Computed values

Task: estimate the r²SCAN+rVV10 result for BiPd₄Pt₄ (211) (space group No. 139).
Answer: work function 4.89 eV

Task: estimate the OFR2 result for a 2D form of AsCo₂Te₂ (two layers, turned 180°, Te over Te).
Answer: work function 4.59 eV